Simulation summary

Calculations on CsSnSe3 [P-1, No. 2] (at a temperature of 300 K) with r²SCAN+rVV10 yield a lattice thermal conductivity (a) of 1.1 W/(m K), a lattice thermal conductivity (b) of 0.44 W/(m K) and a lattice thermal conductivity (c) of 0.73 W/(m K). With r²SCAN+rVV10, we obtain for GeSeS [Pmm2, No. 25] (at a temperature of 300 K) a lattice thermal conductivity (a) of 29 W/(m K), a lattice thermal conductivity (b) of 22 W/(m K) and a lattice thermal conductivity (c) of 1.2 W/(m K).